When lanthanum zinc zirconium selenide (La3ZnZrSe7) in P63, no. 173 is calculated with DFT (r2SCAN), the unit-cell volume (Z = 2) is 643.9 Å³.
When calcite-type aluminium orthoborate is calculated with DFT (r2SCAN), the unit-cell volume (hexagonal axes, Z = 6) is 237.4 Å³.
We ran PET-OMat-S+D3(BJ) (machine-learned potential) on intermetallic Ru2Al3Ga in C2, no. 5 and found that its unit-cell volume is 164.2 Å³ and its number of formula units Z is 2.
When MoW3Pt8 in Immm is calculated with EAM (force field), the unit-cell volume is 395.2 Å³, the number of atoms in the cell is 24 and the volume per atom is 16.47 Å³.